r²SCAN gives hexagonal Hf3RuAl3Si2 (P-62m) a reflection dip wavelength λ_dip of 510 nm and a reflectance at the local minimum of the reflection spectrum of 47 %.

r²SCAN gives rhombohedral Cd5SSe3Te (R3m) (under uniaxial strain of -1.2% in the [11-20] direction) a mean atomic volume of 29.2 A^3/atom.

r²SCAN gives orthorhombic La3Ga3Si (Imm2) a magnetisation μ_0M of 0.068 T and a Fermi-level spin polarization of 32 %.

r²SCAN predicts that tetragonal TaCoNi2 (I4/mmm) has a maximum sphere-projected spin moment of 1.28 Bohr magnetons.

r²SCAN gives cubic pyrochlore calcium pyroniobate an electric field gradient V_zz at Ca of -9.08 ×10²¹ V/m², an asymmetry parameter of the electric field gradient at Ca of 0.00, a modulus of the calcium nuclear quadrupole coupling e²Qq/h of 8.96 MHz, a maximum calcium nuclear quadrupole resonance (NQR) frequency of 1.92 MHz, an electric field gradient V_zz at Nb of 2.72 ×10²¹ V/m² and an asymmetry parameter of the electric field gradient at Nb of 0.00.

r2SCAN+rVV10, averaged at 300 K gives orthorhombic HgCdAsBr (Pmma) a ⟨m_h*⟩ of 0.51 m₀.

GGA-PBEsol gives a neutral vacant oxygen site (site 2 of 3) in tetragonal Sr2LaMn2O7 (I4/mmm) (48 atoms/cell) a DOS near E_F (about ±0.4 eV) of 0.189 states/eV per atom, a spin polarisation in the vicinity of the Fermi level of -2.06 %, a total spin magnetic moment of the cell of 26.95 Bohr magnetons and a highest spin moment of any atom of 3.051 Bohr magnetons.

HSE06 predicts that iron on the magnesium site in O0.6Si0.2Ca0.1Mg0.1 glass (avg. over sites) (remark: this method failed its lab check; a learned potential made the glass; HSE06 spreads holes too much in silica; the carrier often lies away from the defect) has a charge-state transition level (2+/+) referenced to the VBM of 0.24 eV and a charge-state transition level (2+/+) under the CBM of 5.49 eV.